| formula | symmetry | theory | remark | magnetic moment [μB per formula unit] |
|---|---|---|---|---|
| Sb4Te | P21/m | rev-vdW-DF2 | - | 0.00 |
| rhombohedral I6 Na2 Re1 | #148 | PBE0@PBE | another spin order may be lower | 3.00 |